Rb2PaWO6 (rubidium protactinium tungsten oxide) (Fm-3m) by r2SCAN => highest O NQR frequency 0.412 MHz
Rb2LiBiCl6 (Fm-3m) by r²SCAN+rVV10 => highest Cl NQR frequency 9.07 MHz
Cr2Rh3Pt4 intermetallic (C2/m) by r2SCAN => highest Cr NQR frequency 0.346 MHz
AuRh2S4 (gold rhodium sulfide) (Fd-3m) by r2SCAN => highest S NQR frequency 2.22 MHz